Computed values

C20H39N5O7 (P1)
functional: r2SCAN+rVV10
electron effective mass: 35.00 m_e

YWC2 (Pnma)
functional: r2SCAN, for the best-conducting or the mean polarisation
remark: above a zero of ε1 at 1.23 eV that is too damped to count
E_pl of the lowest plasmon mode (best-conducting or average polarization): 18.72 eV